DFT results

[DFT (r2SCAN)] SrMgZn2O4 in I-42m: m*_DOS (electrons) = 0.28 mₑ, effective density of states in the conduction band at 300 K = 3.8e+18 per cm³, energy distance from the lowest conduction band to the next = 3.57 eV, effective mass (holes) = 2.3 mₑ, hole DOS effective mass = 6.2 mₑ, effective density of states in the valence band at 300 K = 3.9e+20 per cm³
[DFT (r2SCAN)] Mg3GeO5 in P63mc: magnetic moment per atom = 0.0 Bohr magnetons per atom
[DFT (r2SCAN)] Y2Ni3Ge in R-3m: average QTAIM atomic volume of Y = 14.7 Å3, average QTAIM atomic volume of Ni = 15.9 Å3, average QTAIM atomic volume of Ge = 18.5 Å3
[r2SCAN+rVV10 with HSE06 band edges] P4/nmm WO3(001) on I41/amd TiO2(112): valence band step from the substrate to the film = 0.03 eV, conduction band step from the substrate to the film = -1.89 eV
[DFT-PBEsol] Y2Mn3CoSi4 in P-4m2: calculated density = 5.719 g/cc, ⟨dNN⟩ = 2.446 Å, lattice constant a = 3.860 Å, cell parameter along the c axis = 10.01 Å, Co-site bond length averaged over the 4 nearest neighbours = 2.282 Å
[DFT (r2SCAN)] La2Pd4Zn3 in Cmce: shear modulus = 30.0 GPa, Young's modulus E = 81.8 GPa, transverse contraction ratio = 0.36, calculated density = 8.78 g/cc, hydrostatic bulk modulus = 98.9 GPa, universal elastic anisotropy (AU) = 0.50
[r2SCAN+rVV10] Ho3NTe3 in P21/c: effective mass of electrons = 1.10 mₑ
[r2SCAN+rVV10] CsCl-type HoHg(100)/tetragonal BaCu2O2(001) interface (remark: this method failed a lab check: work of separation): ideal work of separation = 3.72 J m-2